Calculated properties

Calculations on double perovskite Ca2FeReO6 with DFT-PBEsol (remark: doubtful) yield a cell volume (Z = 2) of 224.8 Å³.
With Stillinger-Weber (force field), we obtain for Hg2ZnS3 (space group No. 44) a cell volume of 278.3 Å³ and a number of atoms in the cell of 12.
With DFT (r2SCAN), we obtain for LaCu2Si3 (space group No. 191) a cell volume (6 atoms) of 96.36 Å³.
Calculations on andalusite (Al2SiO5) with DFT (r2SCAN) yield a cell volume (32 atoms) of 342.1 Å³.
With r²SCAN+rVV10, we obtain for Li2HgGa2Cl6 (space group No. 2) a cell volume (11 atoms) of 302.1 Å³ and a volume per atom of 27.46 Å³.
With MS2, we obtain for sillenite Bi12TiO20 a cell volume of 1047 Å³ and a number of atoms in the cell of 66.
With DFT (r2SCAN), we obtain for Pd6BiSe2 (space group No. 107) a cell volume of 333.2 Å³, a number of atoms in the cell of 18 and a volume per atom of 18.51 Å³.
Calculations on Cs2VF4 (space group No. 139) with r²SCAN+D3(BJ) yield a cell volume (14 atoms) of 262.9 Å³ and a volume per atom of 18.78 Å³.
With hybrid DFT (HSE06), we obtain for Sc6Zn4CdSi (space group No. 65) a cell volume of 458.1 Å³ and a number of formula units Z of 2.
Calculations on HoKSe2 (space group R-3m) with DFT-PBEsol yield a cell volume (hexagonal axes) of 336.2 Å³ and a number of formula units Z of 3.
With DFT (r2SCAN), we obtain for CsGa7 (space group No. 166) a cell volume (hexagonal axes, Z = 6) of 1104 Å³.
Calculations on CsAu3Tl2As2 (space group No. 166) with r²SCAN+rVV10 yield a cell volume (hexagonal axes, Z = 3) of 649.4 Å³.
Calculations on B3N2Sb (space group I-4m2) with DFT-PBEsol yield a cell volume (12 atoms) of 117.0 Å³.
With DFT (r2SCAN), we obtain for AuCd (space group No. 123) a cell volume of 37.69 Å³ and a number of atoms in the cell of 2.
With HSEsol+SOC, we obtain for LaAuGa2 (space group No. 63) a cell volume (16 atoms) of 323.2 Å³.
Calculations on Pd2Sn3 (space group No. 194) with DFT (r2SCAN) yield a cell volume of 215.2 Å³, a number of formula units Z of 2 and a volume per atom of 21.52 Å³.
With DFT-PBEsol, we obtain for Hf3HgB4Bi (space group P3m1) a cell volume of 128.6 Å³, a number of atoms in the cell of 9 and a volume per atom of 14.29 Å³.
Calculations on Pb2Pd3Ga (space group R-3m) with DFT-PBE yield a cell volume (hexagonal axes) of 350.6 Å³ and a number of formula units Z of 3.
Calculations on ScAu4ZnAl2 (space group No. 166) with DFT (r2SCAN) yield a cell volume (hexagonal axes) of 408.0 Å³, a number of formula units Z of 3 and a volume per atom of 17.00 Å³.
With DFT (r2SCAN), we obtain for Ga4In3N7 (space group R3m) a cell volume (hexagonal axes) of 451.8 Å³, a number of atoms in the cell of 42 and a volume per atom of 10.76 Å³.
With hybrid DFT (HSE06), we obtain for Ag3AuO6 (space group No. 1) a cell volume of 128.5 Å³ and a number of formula units Z of 1.
Calculations on ZnGeS2 (space group No. 166) with DFT-PBE yield a cell volume (hexagonal axes) of 221.0 Å³ and a number of atoms in the cell of 12.
Calculations on Mn3SnC (space group No. 63) with DFT (r2SCAN) (remark: doubtful) yield a cell volume (20 atoms) of 269.2 Å³.
With rev-vdW-DF2, we obtain for Mn3Sn (space group No. 194) a cell volume (8 atoms) of 111.4 Å³.
With DFT-PBEsol, we obtain for YbPb (space group No. 123) a cell volume (Z = 1) of 54.81 Å³.
With vdW-DF-C09, we obtain for Pd8In3Bi (space group No. 187) a cell volume (Z = 1) of 204.1 Å³.
With r²SCAN+rVV10, we obtain for NiTiTe4 (space group No. 13) a cell volume (Z = 2) of 309.4 Å³.
Calculations on In2NAs (space group Pm) with PET-OMat-S (machine-learned potential) yield a cell volume (Z = 4) of 354.7 Å³.
With DFT (r2SCAN), we obtain for CaBeO2 (space group No. 122) a cell volume of 161.6 Å³ and a number of atoms in the cell of 16.
With DFT (LDA), we obtain for ZrRuPdSi2 (space group I-4m2) a cell volume of 149.8 Å³ and a number of formula units Z of 2.
Calculations on Tl2MnGeCl6 (space group No. 148) with PET-OMat-S (machine-learned potential) (remark: not the ground state) yield a cell volume (hexagonal axes) of 819.3 Å³ and a number of formula units Z of 3.
Calculations on CoPd2H2 (space group No. 139) with DFT-PBE yield a cell volume (10 atoms) of 97.80 Å³.